PET-OMAD-S (machine-learned potential) predicts that fluorite-type SiO2 (space group Fm-3m) has a unit cell volume of 93.95 Å³ and a number of formula units Z of 4.